DFT results

AgMgBeAlTe4 (space group I-4), bands: hse06, direction: fastest, kelvin: 300, field: 100, length: 50 | ensemble Monte Carlo (on r²SCAN's valleys corrected by HSE06) | electron mobility along the field by Monte Carlo 310 cm²/(V s)